Q: What does r2SCAN+rVV10 give for Se4S4 [P2/c] (remark: the crystal is unstable)?
A: The negative of the reaction energy for O2 uptake is 3.25 eV per molecule.